{"formula": "NiSi on AlSb(110)", "xc": "r²SCAN with HSE06 band edges", "remark": "this method failed a lab check: a barrier's change between two contacts on one III–V crystal; this method failed a lab check: a barrier's change between two nitrides or other such compounds on Si or Ge", "electron barrier [eV]": 0.883, "hole barrier [eV]": 0.688}
{"formula": "MoPt₂Si₃/Si(111) interface", "xc": "r²SCAN with HSE06 band edges", "remark": "this method failed its lab check", "electron barrier [eV]": 0.71, "hole barrier [eV]": 0.41}
{"formula": "TiO₂(110) (brookite type)–V(110) interface", "xc": "r²SCAN+rVV10 with HSE06 band edges", "electron barrier [eV]": 0.256}
{"formula": "1L phosphorene contacted by VSe₂", "xc": "r²SCAN+rVV10 with HSE06 band edges", "remark": "this method failed a lab check: a barrier's change between two contacts, against spectra", "electron barrier [eV]": 1.181, "hole barrier [eV]": 0.336}
{"formula": "P63/mcm Sc5Ge3(0001) on R-3m Ba2NF(0001)", "xc": "r²SCAN+rVV10 with HSE06 band edges", "remark": "this method failed a lab check: a barrier's change between two metals on one substrate", "electron barrier [eV]": 0.82, "hole barrier [eV]": 1.02}
{"formula": "IrGe/4H-SiC(000-1) interface", "xc": "r²SCAN with HSE06 band edges", "remark": "this method failed its lab check", "electron barrier [eV]": 1.27, "hole barrier [eV]": 1.86}
{"formula": "Mg/BeTe(110) interface", "xc": "r²SCAN with HSE06 band edges", "remark": "this method failed a lab check: a barrier's change between two contacts on one III–V crystal; this method failed a lab check: a barrier's change between two nitrides or other such compounds on Si or Ge", "electron barrier [eV]": 1.20, "hole barrier [eV]": 1.21}
{"formula": "GaN with an a-Al₀.₇Sc₀.₃O₁.₅ overlayer", "xc": "r²SCAN with hybrid band edges", "remark": "a learned potential made the glass; this method failed a lab check: barrier for electrons", "electron barrier [eV]": 2.309}
{"formula": "B-type pentoxide-type Ta₂O₅(110)–Cu(111) interface", "xc": "r²SCAN+rVV10 with HSE06 band edges", "electron barrier [eV]": 1.83}
{"formula": "film of cubic LaH₂(111) on rhombohedral KNdTe₂(10-11), lattice match 4", "xc": "r²SCAN+rVV10 with HSE06 band edges", "remark": "this method failed a lab check: a barrier's change between two metals on one substrate; 4f levels left out", "electron barrier [eV]": 0.0485, "hole barrier [eV]": 1.54}
{"formula": "film of tetragonal PaAs₂(001) on cubic SrS(100)", "xc": "r²SCAN+rVV10 with HSE06 band edges", "remark": "this method failed a lab check: a barrier's change between two metals on one substrate", "electron barrier [eV]": 2.16, "hole barrier [eV]": 1.26}
{"formula": "I4/mcm CoSn2(101) on Fm-3m BaTe(100)", "xc": "r²SCAN+rVV10 with HSE06 band edges", "remark": "this method failed a lab check: a barrier's change between two metals on one substrate", "electron barrier [eV]": 1.07, "hole barrier [eV]": 0.97}
{"formula": "Pd₂Ge/GaN(0001) interface", "xc": "r²SCAN with HSE06 band edges", "remark": "this method failed its lab check", "electron barrier [eV]": 1.34, "hole barrier [eV]": 1.81}
{"formula": "amorphous HfO2 on Si", "xc": "r²SCAN with hybrid band edges, after melting in r²SCAN", "remark": "this method failed its lab check", "electron barrier [eV]": 1.695, "hole barrier [eV]": 3.421, "experiment": "the interface of Si with HfO2: conduction band offset = 1.5 eV (in size, film, XPS), valence band offset = 3.1 eV (in size, film, XPS)"}
{"formula": "film of NaCl-type NdS(100) on orthorhombic BaB₂Se₆(001)", "xc": "r²SCAN+rVV10 with HSE06 band edges", "remark": "this method failed a lab check: a barrier's change between two metals on one substrate; 4f levels left out", "electron barrier [eV]": 0.867, "hole barrier [eV]": 1.72}
{"formula": "film of MAX-phase Ti₂AlN(0001) on β-TeO₃(01-12)", "xc": "r²SCAN+rVV10 with HSE06 band edges", "remark": "this method failed a lab check: a barrier's change between two metals on one substrate", "electron barrier [eV]": -0.26, "hole barrier [eV]": 3.40}